First-principles data

Q: What does r2SCAN+U give for strontium tin molybdenum oxide (Sr$_{3}$Sn$_{2}$MoO$_{9}$) (space group C2/m)?
A: The total spin moment per formula unit is 0.00 μB.

Q: What does r2SCAN give for Eu3TiO6 (space group Cmc21)?
A: The total spin moment per formula unit is 19.0 μB.

Task: estimate the MS0 result for intermetallic Ti$_{4}$Ag$_{3}$AuHg$_{8}$ (space group I4/mmm) (remark: another spin order may be lower).
Answer: total spin moment per formula unit 7.38 μB

Q: What does r2SCAN give for La5Si4 (space group P6/mmm)?
A: The total spin moment per formula unit is 0.86 μB.

Q: What does r2SCAN give for calcium gallium nitride (CaGaN) (space group P4/nmm)?
A: The total spin moment per formula unit is 0.00 μB.

Q: What does SCAN give for intermetallic CrRh$_{3}$ (space group Pm$\bar{3}$m) (remark: other calculations of this phase find no net moment)?
A: The total spin moment per formula unit is 1.82 μB.

Task: estimate the HSE06 result for MoNaO$_{6}$Si$_{2}$ (space group C2/c).
Answer: total spin moment per formula unit 0.00 μB

Task: estimate the HSE06 result for Cd$_{2}$OS (space group I$\bar{4}$2d).
Answer: total spin moment per formula unit 0.00 μB

Q: What does AM05 give for manganese tin telluride (MnSn$_{3}$Te$_{4}$) (space group Pm$\bar{3}$m)?
A: The total spin moment per formula unit is 0.00 μB.

Task: estimate the r2SCAN result for intermetallic Ti$_{4}$RuOs$_{3}$ (space group P4/mmm).
Answer: total spin moment per formula unit 0.00 μB

Q: What does SCAN+rVV10 give for vanadium niobium tantalum oxide (VNbTaO$_{6}$) (space group P4$_{2}$nm) (remark: not the ground state)?
A: The total spin moment per formula unit is 3.00 μB.

Task: estimate the rev-vdW-DF2 result for IMoTe$_{4}$ (space group P$\bar{1}$).
Answer: total spin moment per formula unit 0.00 μB

Task: estimate the revTPSS result for BC$_{2}$Hf$_{3}$ (space group Cmcm).
Answer: total spin moment per formula unit 0.00 μB

Task: estimate the r2SCAN result for HfMo2O5 (space group Pc) (remark: the magnetic order is undecided).
Answer: total spin moment per formula unit 0.19 μB

Q: What does LAK give for EuGeKS$_{4}$ (space group P2$_{1}$)?
A: The total spin moment per formula unit is 6.00 μB.

Q: What does r2SCAN give for intermetallic Hf$_{3}$Pd$_{3}$Al$_{2}$ (space group P6$_{3}$/mcm)?
A: The total spin moment per formula unit is 0.00 μB.